{"formula": "Al3 Rh1 Y2", "sg": "R-3m", "xc": "r²SCAN", "plasma frequency [eV]": 3.91, "rms Fermi velocity [×10⁵ m/s]": 4.62, "resistivity times mean free path [×10⁻¹⁶ Ω m²]": 16.0, "lowest plasma frequency [eV]": 3.89, "highest plasma frequency [eV]": 3.97, "resistivity times mean free path along best axis [×10⁻¹⁶ Ω m²]": 14.1}
{"formula": "C6H12ClCuNO5", "sg": "Cc", "xc": "r²SCAN+rVV10", "mean Bader basin volume (N) [Å³]": 9.5, "mean Bader basin volume (H) [Å³]": 4.4, "mean Bader basin volume (Cu) [Å³]": 10.4, "mean Bader basin volume (C) [Å³]": 6.5, "mean Bader basin volume (O) [Å³]": 15.0, "mean Bader basin volume (Cl) [Å³]": 30.6}
{"formula": "N1 Ta2 Zr1(100)", "sg": "P4/nmm", "case": "8.2 Å thick film", "xc": "r²SCAN", "density of states within about 0.2 eV of the Fermi level [states/eV per atom]": 0.741}
{"formula": "Hg1 Mg6 O7", "sg": "I4/mmm", "xc": "SevenNet-0 (machine-learned potential)", "lowest optical phonon at the zone centre (negative if imaginary) [cm⁻¹]": -199.7}
{"formula": "Bi2 Li1 Pd1", "sg": "P-3m1", "xc": "r²SCAN+rVV10", "shear modulus [GPa]": 17, "Young's modulus [GPa]": 47}
{"formula": "Fr1 Ni1 P1 S4", "sg": "I4/mcm", "xc": "r²SCAN+rVV10", "field gradient Vzz (P) [×10²¹ V/m²]": -0.87, "field gradient's asymmetry (P)": 0.00, "field gradient Vzz (S) [×10²¹ V/m²]": 15.7, "field gradient's asymmetry (S)": 0.72, "quadrupole coupling size (S) [MHz]": 26.3, "highest NQR line (S) [MHz]": 14.2}
{"formula": "Co1 Mn6 Rh1", "sg": "P4/mmm", "xc": "r²SCAN", "site moments (Co) [μB]": 1.46, "site moments (Rh) [μB]": 0.30}
{"formula": "Pd14AuBi", "sg": "P4/mmm", "case": "neutral Au-on-Pd antisite (site 4 of 5), 32-atom cell, from the pure elements", "xc": "PET-OMat-S (machine-learned potential)", "formation energy [eV]": -0.28}
{"formula": "Al1 Ir4 Sc2 Zn1", "sg": "P4/mmm", "xc": "r²SCAN", "formation energy [eV per atom]": -0.89}
{"formula": "Sr5Bi2OS", "sg": "P4/mmm", "case": "electrons", "xc": "r²SCAN+SOC", "remark": "The undoped crystal's own electrons and holes change the coefficient by 10 μV/K or more up to 10¹⁸ per cm³ at 900 K, and the second set's often at heavier doping and lower temperature too. Those values hang on the gap, and on giving electrons and holes the same relaxation time. r2SCAN usually makes a gap too narrow", "Seebeck coefficient at 300 K (doping 1e+18 per cm³) [μV/K]": -348, "Seebeck coefficient at 300 K (doping 1e+19 per cm³) [μV/K]": -170, "Seebeck coefficient at 300 K (doping 1e+20 per cm³) [μV/K]": -67, "Seebeck coefficient at 300 K (doping 1e+21 per cm³) [μV/K]": -37}
{"formula": "La2 Ru2 Zn3", "sg": "C2/m", "xc": "r²SCAN", "interband ε2 (3 eV)": 15, "interband ε2 (5 eV)": 7.4}
{"formula": "La3YAl8", "sg": "P3m1", "xc": "r²SCAN", "colour CIELAB (L*)": 83, "colour CIELAB (a*)": 0.00, "colour CIELAB (b*)": -1, "colour CIELAB (C*)": 1}
{"formula": "Au1 Ba1 Mg3", "sg": "Pm-3m", "xc": "r²SCAN", "interband ε2 (3 eV)": 11, "interband ε2 (5 eV)": 2.3}
{"formula": "CuC4N10H10Cl2", "sg": "P-1", "xc": "r²SCAN+rVV10", "effective density of valence states at 300 K [per cm³]": 2.2e+20, "distance to the next valence band of its spin [eV]": 0.16, "distance to the valence top of the other spin [eV]": 0.06}
{"formula": "Hf2 S1 Se2 Te1", "sg": "P3m1", "case": "+0.75% [11-20] uniaxial strain", "xc": "r²SCAN+D3(BJ)", "lowest optical phonon at the zone centre (negative if imaginary) [cm⁻¹]": 20.12}
{"formula": "4H-carborundum", "sg": "P63mc", "case": "complex formed by a Cl dopant on a C site and a missing C atom", "xc": "HSE", "remark": "Cl_C–v_C(+5) may not be converged; Cl_C–v_C(+4) may not be converged", "transition level above valence band (+5/+4) [eV]": 0.02, "transition level below conduction band (+5/+4) [eV]": 3.12}
{"formula": "Cd6 Pb1 Te7", "sg": "R3m", "xc": "AM05", "remark": "doubtful: it includes the strain energy of another functional's geometry", "formation energy [eV per atom]": -0.31}
{"formula": "Tl3InNp2S6", "sg": "C2/m", "xc": "r²SCAN+rVV10", "site moments (In) [μB]": 0.03, "site moments (Np) [μB]": 3.61}
{"formula": "Rb2Tl2GeO4", "sg": "P21/m", "xc": "HSE", "calculated band gap [eV]": 2.44}
{"formula": "NiAlAsSe", "sg": "Pca21", "xc": "r²SCAN+rVV10", "density [g/cm³]": 4.89, "energy above competing phases [meV/atom]": 314, "cohesive energy [eV/atom]": 3.94, "states at Fermi level [per eV per atom]": 0.21}
{"formula": "ThSi2-type YSi2", "sg": "I41/amd", "case": "+3.6% biaxial strain in the (001) plane", "xc": "r²SCAN-L", "remark": "doubtful", "energy relative to the unstrained cell [meV/atom]": 4.578}
{"formula": "Ti5NbIn2", "sg": "I4/mmm", "xc": "r²SCAN", "magnetic moment [μB per atom]": 0.00}
{"formula": "Be4 Se5 Zn1", "sg": "R3m", "xc": "DD-r²SCANH with spin-orbit coupling", "excess of the least direct gap over the band gap by DD-r2SCANH [eV]": 0.61}
{"formula": "Ag7 Al3(001)", "sg": "P-1", "case": "14.0 Å thick film", "xc": "PET-MAD-S 1.6 (machine-learned potential)", "surface energy [J/m²]": 1.12}
{"formula": "Au1 Cu1 I2", "sg": "Pm", "xc": "r²SCAN+rVV10", "energy above hull [meV/atom]": 92, "cohesive energy [eV/atom]": 2.76, "density [g/cm³]": 7.31, "formation energy with spin-orbit coupling [eV/atom]": -0.022}
{"formula": "europium(II) tetraborate", "sg": "Pmn21", "xc": "r²SCAN", "rms displacement at 298 K (Eu, a) [Å]": 0.075, "rms displacement at 298 K (Eu, b) [Å]": 0.078, "rms displacement at 298 K (Eu, c) [Å]": 0.072, "rms displacement at 298 K (B, a) [Å]": 0.058, "rms displacement at 298 K (B, b) [Å]": 0.058, "rms displacement at 298 K (B, c) [Å]": 0.058}
{"formula": "Al1 Au1 Ga1", "sg": "P42/mmc", "xc": "r²SCAN", "quadrupole coupling size (Al) [MHz]": 2.42, "highest NQR line (Al) [MHz]": 0.727}
{"formula": "As2 Ni1 Tb2", "sg": "P63/mmc", "xc": "r²SCAN", "volume [Å³ per atom]": 20.7}
{"formula": "Mg1 Se2 Zn1", "sg": "Pmn21", "xc": "r²SCAN+rVV10", "bulk modulus [GPa]": 58}
{"formula": "LiAgSe", "sg": "Pmn21", "xc": "HSE", "calculated band gap [eV]": 1.52}
{"formula": "Ir1 La1 O3", "sg": "Pnma", "case": "mobile electrons", "xc": "HSE06+SOC", "Seebeck coefficient at 600 K (doping 1e+18 per cm³) [μV/K]": -738, "Seebeck coefficient at 600 K (doping 1e+19 per cm³) [μV/K]": -540, "Seebeck coefficient at 600 K (doping 1e+20 per cm³) [μV/K]": -345, "Seebeck coefficient at 600 K (doping 1e+21 per cm³) [μV/K]": -173}
{"formula": "V8Au", "sg": "I4/mmm", "case": "-1% biaxial strain in the (001) plane", "xc": "HSE12", "calculated band gap [eV]": 0.00}